- Bi3Rh2 (P6_3/mmc): r2SCAN width of hyperbolic range 0.00 eV, mean interband ε2 from 800 to 2500 nm 48
- AsCaNi2Si (I4mm): r2SCAN width of hyperbolic range 0.00 eV, mean interband ε2 from 800 to 2500 nm 24
- Y8P4Se3S (R-3m): r2SCAN width of hyperbolic range 0.00 eV, mean interband ε2 from 800 to 2500 nm 3.6
- Ga3Mg8Zn2 (Cmmm): r2SCAN width of hyperbolic range 0.00 eV, mean interband ε2 from 800 to 2500 nm 53
- C12Ca (P6/mmm): r2SCAN+rVV10 width of hyperbolic range 0.33 eV, mean interband ε2 from 800 to 2500 nm 4.5
- HgMnTe2 (R3m): r2SCAN+rVV10 width of hyperbolic range 0.00 eV, mean interband ε2 from 800 to 2500 nm 19
- Al2BiSc5 (I4/mcm): r2SCAN width of hyperbolic range 0.00 eV, mean interband ε2 from 800 to 2500 nm 35
- Au3Sb (Pmmn): r2SCAN width of hyperbolic range 0.00 eV, mean interband ε2 from 800 to 2500 nm 61
- AgIn5 (Cmmm): r2SCAN width of hyperbolic range 0.00 eV, mean interband ε2 from 800 to 2500 nm 63
- La3Tl5 (Cmcm): r2SCAN width of hyperbolic range 0.00 eV, mean interband ε2 from 800 to 2500 nm 39
- NS2Sc4 (Cmmm): r2SCAN width of hyperbolic range 0.00 eV, mean interband ε2 from 800 to 2500 nm 25
- La2N3W (Immm): r2SCAN width of hyperbolic range 0.52 eV, mean interband ε2 from 800 to 2500 nm 3.9
- MgN6Ti5 (C2/m): r2SCAN width of hyperbolic range 0.00 eV, mean interband ε2 from 800 to 2500 nm 27
- Pd5GaP (P4/mmm): r2SCAN width of hyperbolic range 0.00 eV, mean interband ε2 from 800 to 2500 nm 39
- Y5Cu4Al (P4/mmm): r2SCAN width of hyperbolic range 0.00 eV, mean interband ε2 from 800 to 2500 nm 33
- Ge2IrSr (Cmcm): r2SCAN width of hyperbolic range 0.00 eV, mean interband ε2 from 800 to 2500 nm 28